Simulation summary

At the DFT-r2SCAN level, rhombohedral Al3O3N (space group R-3m, #166) shows a volume of the conventional unit cell (hexagonal axes) of 381.4 Å³ and a number of atoms in the cell of 42. According to DFT-HSE06, rhombohedral Fe3MoO6 (space group R-3, #148) has a volume of the conventional unit cell (hexagonal axes) of 327.3 Å³ and a number of formula units Z of 3. At the DFT-r2SCAN level, orthorhombic SrNb2O6 (space group Pmma, #51) shows a volume of the conventional unit cell (18 atoms) of 244.3 Å³. According to DFT-PBEsol, B2 RuTi has a volume of the conventional unit cell of 28.28 Å³ and a number of formula units Z of 1. At the DFT (LDA) level, trigonal VO2 (space group P-3m1, #164) shows a volume of the conventional unit cell of 30.45 Å³, a number of atoms in the cell of 3 and a volume per atom of 10.15 Å³. At the DFT-PBEsol level, rock-salt ZrN shows a volume of the conventional unit cell of 94.31 Å³ and a number of formula units Z of 4. At the vdW-DF3-opt2 level, rhombohedral HfSiTe3 (space group R-3, #148) shows a volume of the conventional unit cell (hexagonal axes) of 865.2 Å³ and a number of atoms in the cell of 30. According to DFT (LDA), rhombohedral Ge4TeSe3 (space group R3m, #160) has a volume of the conventional unit cell (hexagonal axes) of 537.6 Å³ and a number of atoms in the cell of 24. At the r²SCAN+rVV10 level, YF3 (space group R-3c) shows a volume of the conventional unit cell (hexagonal axes, 24 atoms) of 284.9 Å³. According to DFT-r2SCAN, orthorhombic NbNiPt (space group Pma2, #28) has a volume of the conventional unit cell of 176.2 Å³ and a number of formula units Z of 4. According to Hartree-Fock, orthorhombic CaS3 (space group Aea2, #41) (remark: doubtful: it relaxed to a cell whose proportions differ from the given one's by over 8%) has a volume of the conventional unit cell (Z = 4) of 411.6 Å³. According to PET-OMAD-S+D3(BJ) (machine-learned potential), monoclinic As2Te3 (space group C2/m, #12) has a volume of the conventional unit cell (20 atoms) of 513.3 Å³. According to SevenNet-l3i5+D3(BJ) (machine-learned potential), rhombohedral Y2LuAlO6 (space group R-3, #148) has a volume of the conventional unit cell (hexagonal axes) of 361.6 Å³ and a number of atoms in the cell of 30. At the r²SCAN+U level, tetragonal BaV7O9 (space group P4/mmm, #123) shows a volume of the conventional unit cell of 191.8 Å³, a number of atoms in the cell of 17 and a volume per atom of 11.28 Å³. According to DFT-r2SCAN, monoclinic Li2GeO3 (space group Cc, #9) has a volume of the conventional unit cell (24 atoms) of 252.6 Å³. According to DFT-r2SCAN, rhombohedral AcHO (space group R-3m, #166) has a volume of the conventional unit cell (hexagonal axes) of 319.0 Å³, a number of atoms in the cell of 18 and a volume per atom of 17.72 Å³.